| compound | symmetry | theory | result |
|---|---|---|---|
| GeRu2Si | P2_1 | GGA-PBEsol | cell volume 107.8 Å³; number of formula units Z 2 |
| Au3In4Sn2 intermetallic | P-3m1 | SCAN | volume of the unit cell (9 atoms) 209.4 Å³ |
| Mo2SSe2Te | P2_1/m | r2SCAN+D3(BJ) | unit-cell volume 258.3 Å³; number of formula units Z 2 |
| V4NiB4H | Imm2 | r2SCAN meta-GGA | conventional cell volume (20 atoms) 169.4 Å³ |